crystal, symmetry, functional, RPA equilibrium volume [A^3/atom]
Li5GaF8, Cmmm, the RPA on the volume (on r2SCAN's orbitals), 9.69
CaY2Te4, P2/m, the RPA on the volume (on r2SCAN's orbitals), 34.01